Calculated properties

We ran hybrid DFT (HSE06) on the Mg_Si–Ge_Si pair in α-quartz silica (remark: the host may rearrange around Mg_Si(0)) and found that its binding energy (positive if they attract) (between neutral defects) is 0.23 eV.